Computed values

Formula & Symmetry & Case & Method & Remark & Result \\
\hline
LaGaTe$_{2}$ & P2$_{1}$/m & interstitial hydrogen & r2SCAN+rVV10 with HSE06 band edges & further charges may be stable & zero-phonon line (ZPL) for hole capture at q = -1 0.97 eV; relaxation energy E$_{rel}$ (hole capture, initial charge -1) 0.39 eV; vertical emission energy for radiative hole capture by the -1 state 0.58 eV; spectral width of the emission at room temperature (h⁺ capture, initial q = -1) 0.40 eV \\
Ba4Ga2O7 & P21/c & N on O's site, site 2a at 0 0 0 & r2SCAN with HSE06 band edges & - & zero-phonon transition energy for electron capture by the q = 0 defect 2.88 eV; relaxation energy for electron capture in charge state 0 1.07 eV; average phonon energy for electron capture in charge state 0 46 meV; lower-bound Huang-Rhys factor for capture of an electron by the defect with charge 0 23.3; PL band maximum ħω_max for radiative capture of a CBM electron in charge state 0 1.81 eV \\
rhombohedral GaF$_{3}$ & - & fluorine interstitial & r2SCAN with HSE06 band edges & - & zero-phonon transition energy for electron capture by the q = 0 defect 3.91 eV; relaxation energy for electron capture in charge state 0 3.36 eV; average phonon energy for electron capture in charge state 0 36 meV; lower-bound Huang-Rhys factor for capture of an electron by the defect with charge 0 94.7; classical NMP barrier (e⁻ capture, initial charge state 0) 0.02 eV \\
PtO2N2 & R-3m & F on O's site & r2SCAN+rVV10 with HSE06 band edges & - & zero-phonon transition energy for electron capture by the q = +1 defect 1.94 eV; relaxation energy for electron capture in charge state +1 0.54 eV; average phonon energy for electron capture in charge state +1 44 meV; PL band maximum ħω_max for radiative capture of a CBM electron in charge state +1 1.40 eV \\